[DFT (r2SCAN)] YSF in Pnma: vibrational Helmholtz energy A_vib at 50 K = 42 meV per atom, vibrational Helmholtz energy A_vib at 100 K = 39 meV per atom, vibrational Helmholtz energy A_vib at 200 K = 25 meV per atom, vibrational Helmholtz energy A_vib at 298 K = 1 meV per atom, vibrational Helmholtz energy A_vib at 600 K = -113 meV per atom, vibrational Helmholtz energy A_vib at 1000 K = -323 meV per atom
[r2SCAN+U] K2NiTeO6 in R3, rhombohedral: conduction-band density-of-states effective mass = 10 m_e, electron effective density of states (Nc) at 300 K = 8.5e+20 cm⁻³, energy separation to the next conduction band = 0.34 eV, hole effective mass = 19 m_e, mdh* = 26 m_e, valence-band effective DOS at 300 K = 3.4e+21 cm⁻³
[DFT (r2SCAN)] ErPt2Ga in P63/mmc, (10-10) surface: surface energy = 1.51 J m⁻²
[r2SCAN with HSE06 band edges] chalcopyrite BeSnAs2 in I-42d, interstitial Sn (remark: further charges may be stable): E_ZPL (hole capture, initial charge +1) = 0.84 eV, Franck–Condon relaxation energy on hole trapping by the +1 charge state = 0.10 eV, average phonon energy for hole capture in charge state +1 = 20 meV, lower limit on the Huang–Rhys factor for hole capture by a center of charge +1 = 4.8, classical hole capture barrier from the configuration coordinate diagram (initial charge +1) = 1.43 eV, Eem (radiative h⁺ capture, initial charge +1) = 0.74 eV